First-principles data

orthorhombic Pb₈GaY (space group Cmmm, No. 65); r2SCAN; total spin moment per formula unit 0.00 μB
trigonal CoMg₂F₆ (space group P3̄1c, No. 163); PBE+U (remark: another spin order may be lower); total spin moment per formula unit 3.00 μB
tetragonal MnSrSb₂ (space group P4/nmm, No. 129); PBEsol (remark: not the ground state); total spin moment per formula unit 3.48 μB
orthorhombic Nd₂BaS₄ (space group Pnma, No. 62); r2SCAN+rVV10 (remark: 4f moments left out); total spin moment per formula unit 0.00 μB
cubic W₂InO₆ (space group Fm3̄m, No. 225); r2SCAN+rVV10 (remark: the magnetic order is undecided); total spin moment per formula unit 0.23 μB
beta-CdP₂; r2SCAN; total spin moment per formula unit 0.00 μB
monoclinic PbMnP₂O₈ (space group C2/m, No. 12); r2SCAN+U; total spin moment per formula unit 0.00 μB
hexagonal W₃Si₄N₉ (space group P6̄m2, No. 187); PBE; total spin moment per formula unit 0.00 μB
rhombohedral Mo₁₄V₁₃AuO₇₇ (space group R3, No. 146); r2SCAN+rVV10; total spin moment per formula unit 0.00 μB
tetragonal IrGdBN (space group P4/nmm, No. 129); r2SCAN; total spin moment per formula unit 0.00 μB
tetragonal In₈CoY₂ (space group P4/mmm, No. 123); PBE; total spin moment per formula unit 0.00 μB
orthorhombic Ni₆PdCo₂Fe₃ (space group Pmm2, No. 25); LDA (remark: another spin order may be lower); total spin moment per formula unit 15.19 μB